DFT results

With r2SCAN, we obtain for α-CrCdO4 an electron band mass of 2.60 m₀.